Computed values

Al5 Fe2 in C2/m / r2SCAN meta-GGA / unit cell volume: 200.6 Å³ / number of formula units Z: 2 / volume per atom: 14.33 Å³
Cs2 Hg1 Te2 in Pbam / PET-MAD-S 1.6+D3(BJ) (machine-learned potential) / unit cell volume: 474.9 Å³ / number of atoms in the cell: 10 / volume per atom: 47.49 Å³
CdSnBr6 in R-3 / r2SCAN meta-GGA / unit cell volume (hexagonal axes, Z = 3): 722.2 Å³
Cl1 Na3 O4 W1 in P4/nmm / vdW-DF3-opt2 / unit cell volume: 297.4 Å³ / number of formula units Z: 2
C3 Ge1 Si3 Sn1 in Cm / PET-MAD-S 1.6 (machine-learned potential) / unit cell volume (16 atoms): 225.4 Å³
Ba2 F6 Mg1 in I4/mmm / OFR2 / unit cell volume (Z = 2): 259.5 Å³ / volume per atom: 14.42 Å³
Al1 Hg1 Zr2 in Cmmm / BEEF-vdW / unit cell volume: 165.1 Å³ / number of formula units Z: 2
Al3 In1 N4 in Pm-3m / r2SCAN meta-GGA / unit cell volume: 76.71 Å³ / number of formula units Z: 1
Cu2MnTi3S8 in R-3m / r2SCAN meta-GGA / unit cell volume (hexagonal axes): 751.4 Å³ / number of formula units Z: 3
α-GeTe in R3m / r2SCAN meta-GGA / unit cell volume (hexagonal axes): 167.9 Å³ / number of atoms in the cell: 6 / volume per atom: 27.99 Å³
Ba6 Se8 Zr1 in Fm-3m / PET-OMAD-S+D3(BJ) (machine-learned potential) / unit cell volume (Z = 4): 2057 Å³ / volume per atom: 34.28 Å³
Co1 Ir1 Nb2 in R-3m / HSE06 hybrid DFT (remark: doubtful: the cell isn't fully relaxed) / unit cell volume (hexagonal axes): 188.0 Å³ / number of formula units Z: 3
La2 O4 Zn1 in P-3m1 / r2SCAN meta-GGA / unit cell volume (Z = 1): 126.4 Å³
Al2 Rh1 Ti6 in P-62m / r2SCAN meta-GGA / unit cell volume (Z = 1): 149.9 Å³
B4 Cr1 La1 in Cmmm / OFR2 / unit cell volume: 258.9 Å³ / number of atoms in the cell: 24 / volume per atom: 10.79 Å³
Li8Ba3Ca3Si4N12 in C2/m / r²SCAN+rVV10 / unit cell volume: 745.2 Å³ / number of formula units Z: 2 / volume per atom: 12.42 Å³
Cr2 F8 In1 Li1 in I422 / CHGNet 0.3.0 (machine-learned potential) / unit cell volume: 298.6 Å³ / number of formula units Z: 2
Al5 As6 Ga1 in Pmm2 / GFN1-xTB (tight binding) / unit cell volume (12 atoms): 264.5 Å³
La1 Rb1 Se4 in P4/nbm / GGA-PBE / unit cell volume: 371.9 Å³ / number of formula units Z: 2
Ir3 S2 Te4 in C2/m / r2SCAN meta-GGA / unit cell volume (Z = 2): 389.5 Å³
Ni1 O3 Pb1 in Pnma / r2SCAN meta-GGA / unit cell volume: 223.4 Å³ / number of formula units Z: 4 / volume per atom: 11.17 Å³
Ti2NbIn in Cmmm / TM / unit cell volume: 144.1 Å³ / number of atoms in the cell: 8 / volume per atom: 18.01 Å³
Au1 K3 O3 in P21/c / r2SCAN meta-GGA / unit cell volume: 514.6 Å³ / number of formula units Z: 4
Bi1 P1 Se4 in Cmcm / r2SCAN meta-GGA / unit cell volume: 747.7 Å³ / number of atoms in the cell: 24
rhombohedral AgSbTe2 / r²SCAN+rVV10 / unit cell volume (hexagonal axes): 333.6 Å³ / number of atoms in the cell: 12
Ta3Nb in Fm-3m / GGA-PBE / unit cell volume: 291.9 Å³ / number of formula units Z: 4
Si1 Ta1 in Cmmm / GGA-PBE / unit cell volume (Z = 2): 63.49 Å³
Co2 Ni3 Pt1 in P3m1 / PET-OMat-S (machine-learned potential) / unit cell volume (6 atoms): 71.32 Å³
Co4 Nb1 Sc1 in F-43m / TM / unit cell volume: 302.5 Å³ / number of formula units Z: 4
As1 Ga1 P1 Tl1 in R3m / PET-MAD-S 1.6 (machine-learned potential) / unit cell volume (hexagonal axes): 303.0 Å³ / number of atoms in the cell: 12
Co6 Mo1 Ta1 in P4/mmm / GGA-PBEsol / unit cell volume: 91.11 Å³ / number of atoms in the cell: 8 / volume per atom: 11.39 Å³
ZnSnO2 in P4mm / PBE+D3(BJ) / unit cell volume: 66.77 Å³ / number of atoms in the cell: 4